DFT results

## Zr2MoRu (P4/mmm)
r2SCAN results
energy above hull (E_hull): 98 meV per atom
atomization energy per atom: 6.14 eV per atom
N(E_F): 0.78 per eV per atom
γ_band: 7.36 mJ/(mol K²)
calculated density: 8.79 g/cm^3

## LaFe2C2 (I4/mmm), +1.5% biaxial strain in the (001) plane
PBEsol+DMFT results
electronic specific heat coefficient: 7.825 mJ/(mol K²)

## Gd3AlO6 (Cmc2_1)
harmonic phonons (r2SCAN, with PBEsol's Born charges) results
ω_upper/ω_lower of the lowest phonon gap (r2SCAN, 1 if none): 1.04
DFT-r2SCAN zero point energy: 63.5 meV per atom
r2SCAN vibrational entropy at 298 K: 207 J/(mol K)
harmonic vibrational heat capacity at 298 K calculated with r2SCAN: 194 J/(mol K)

## SrCu2Sn (R-3m)
r2SCAN results
energy above hull (E_hull): 118 meV per atom
atomization energy per atom: 3.49 eV per atom
N(E_F): 0.27 per eV per atom
γ_band: 2.52 mJ/(mol K²)
calculated density: 6.06 g/cm^3
ΔE_f with SOC: -0.279 eV per atom

## Mg7Au (Fm-3m)
r2SCAN results
energy above hull (E_hull): 103 meV per atom
atomization energy per atom: 2.04 eV per atom
N(E_F): 0.45 per eV per atom
γ_band: 8.48 mJ/(mol K²)
calculated density: 3.68 g/cm^3
ΔE_f with SOC: -0.116 eV per atom

## Ta4FeP (P4/mcc), -1.2% biaxial strain in the (001) plane
PBEsol+DMFT results
electronic specific heat coefficient: 13.320 mJ/(mol K²)

## Sc2OsPd (P4/mmm), keeping the Sc2OsNi lattice
PBEsol+DMFT results
electronic specific heat coefficient: 2.380 mJ/(mol K²)

## Ge43Te57 glass (at.%)
r2SCAN+rVV10 results
remark: a learned potential made the glass
vibrational entropy at 300 K: 5.54 k_B per atom
vibrational zero-point energy: 20.6 meV per atom